DFT results

At the r²SCAN level, InOF [Fddd] shows a theoretical density of 6.57 g/cm^3 and an atomization energy per atom of 4.34 eV/atom. When it is measured, the density is 6.6 g/cm³.
According to r²SCAN+rVV10, Be2UO5 [R-3m] has a theoretical density of 6.15 g/cm^3, an E_compound − E_competing phases of 199 meV atom⁻¹ and an atomization energy per atom of 6.44 eV/atom.
According to r²SCAN+U, MgCrP₂O₇ [C2, No. 5] has a theoretical density of 3.43 g/cm^3 and an E_compound − E_competing phases of 20 meV atom⁻¹.
At the GGA-PBE level, ZnMn₂F₆ [C2/m, No. 12] shows a theoretical density of 4.08 g/cm^3, an E_compound − E_competing phases of 5 meV atom⁻¹ and an atomization energy per atom of 4.08 eV/atom.
At the r²SCAN level, BaY2BeO5 [I4/mcm] shows a theoretical density of 6.02 g/cm^3, an E_compound − E_competing phases of 39 meV atom⁻¹ and an atomization energy per atom of 6.55 eV/atom.
According to r²SCAN, PdPt₂CdGa₂ [Cmmm, No. 65] has a theoretical density of 11.45 g/cm^3, an E_compound − E_competing phases of 43 meV atom⁻¹, an atomization energy per atom of 4.28 eV/atom and a density of states at the Fermi level of 0.29 per eV per atom.
According to GGA-PBEsol, Na [Im-3m, No. 229] has a theoretical density of 1.051 g/cm^3, an avg. NN distance rNN of 3.614 Å, a lattice parameter a of 4.173 Å and a mean bond length between the Na site and its 8 nearest neighbours of 3.614 Å. Experiment gives it a density of 0.971 g/cm³ (cubic, 298 K) and a = 4.24 Å (bcc).
According to r²SCAN+U, KTiF₄ [Immm, No. 71] has a theoretical density of 2.60 g/cm^3 and an E_compound − E_competing phases of 44 meV atom⁻¹.
According to r²SCAN, MgRh₆P₄ [P-6m2, No. 187] (no spin) has a theoretical density of 8.42 g/cm^3, an atomization energy per atom of 5.16 eV/atom and a density of states at the Fermi level of 0.398 per eV per atom.
According to r²SCAN+rVV10, Ba3ReN3 [P63/m] has a theoretical density of 6.49 g/cm^3, an E_compound − E_competing phases of 6 meV atom⁻¹, an atomization energy per atom of 5.03 eV/atom and a density of states at the Fermi level of 0.57 per eV per atom.
According to r²SCAN+rVV10, O'3-NaNiO2 [C2/m] has a theoretical density of 4.89 g/cm^3, an E_compound − E_competing phases of -41 meV atom⁻¹ and an atomization energy per atom of 4.38 eV/atom. Experiment gives it a density of 4.72 g/cm³ (monoclinic low-temperature form).
At the r²SCAN level, K₆Zn₂O₅ [P4₂/mnm, No. 136] shows a theoretical density of 2.85 g/cm^3, an E_compound − E_competing phases of 11 meV atom⁻¹ and an atomization energy per atom of 3.12 eV/atom.